Formula & Space group & Method & Unit-cell volume (Z = 1) [Å³] & Volume per atom [Å³] \\
\hline
LaZn2As2 & P-3m1 & DFT (PBEsol) & 106.7 & 21.34 \\